Calculated properties

BaFe2PdO5 (space group Pmma) | r2SCAN+U | unit cell volume (18 atoms): 283.9 Å³
Mn3Ge5As6 (space group I-4) | PBE | unit cell volume (56 atoms): 1155 Å³
HfTi2In (space group Pmmm) | PBEsol | unit cell volume (4 atoms): 74.92 Å³ | volume per atom: 18.73 Å³
B2 HfRu (space group Pm-3m) | LAK | unit cell volume (2 atoms): 35.02 Å³ | volume per atom: 17.51 Å³
half-Heusler TiPtSn (space group F-43m) | CHGNet 0.3.0 (machine-learned potential) | unit cell volume: 240.3 Å³ | number of formula units Z: 4 | volume per atom: 20.02 Å³
defect chalcopyrite ZnGa2Se4 | B3LYP | unit cell volume: 362.3 Å³ | number of formula units Z: 2
Ca6ZnMnZr8O24 (space group R3) | r²SCAN | unit cell volume (hexagonal axes): 1586 Å³ | number of formula units Z: 3
TiRhP (space group P-62m) | PBEsol | unit cell volume: 121.3 Å³ | number of atoms in the cell: 9
TiNiSi3 (space group Cmmm) | PET-OMat-S (machine-learned potential) | unit cell volume (Z = 4): 286.5 Å³
TiNbV4 (space group F-43m) | PBE | unit cell volume: 361.2 Å³ | number of atoms in the cell: 24
KIr2Cd3In6 (space group P6/mmm) | r²SCAN | unit cell volume: 290.8 Å³ | number of formula units Z: 1
ordered CaI0.25Br1.75 (space group Cm) | PBEsol | unit cell volume: 791.0 Å³ | number of atoms in the cell: 24 | volume per atom: 32.96 Å³
wurtzite GaSb | SevenNet-0 (machine-learned potential) | unit cell volume (4 atoms): 120.1 Å³
Ba2CeO4 (space group I4/mmm) | r²SCAN | unit cell volume (14 atoms): 266.3 Å³ | volume per atom: 19.02 Å³
KCl2 (space group Fm-3m) | rev-vdW-DF2 | unit cell volume: 374.0 Å³ | number of atoms in the cell: 12
Co2NiBe2B (space group P-3m1) | r²SCAN | unit cell volume (6 atoms): 48.42 Å³